{"formula": "calcium lanthanum neptunium oxide CaLaNpO6", "sg": "P-31c, No. 163", "xc": "r2SCAN shifted to the HSE06 gap + SOC", "refractive index at long wavelengths": 2.05, "electronic permittivity": 4.21, "refractive index at 589 nm": 2.13, "birefringence at long wavelengths": 0.081, "birefringence at 589 nm": 0.087, "onset of direct absorption at 1 per μm [eV]": 2.80}
{"formula": "MgZnSi2P4", "sg": "I-4, No. 82", "xc": "r2SCANh", "computed least direct gap [eV]": 2.07, "density [g/cm³]": 2.82, "energy above competing phases [meV/atom]": 16}
{"formula": "strontium copper vanadium oxide SrCuV2O7", "sg": "Pnma, No. 62", "case": "(100) surface plane, outermost layer Sr, subsurface 2 O", "xc": "DFT (r2SCAN)", "outer atoms move out from slab middle (Sr) [Å]": -0.37}
{"formula": "MgPt2In intermetallic", "sg": "P4/mmm, No. 123", "xc": "hybrid DFT (HSE06)", "lowest optical phonon at the zone centre (negative if imaginary) [cm⁻¹]": 92.00}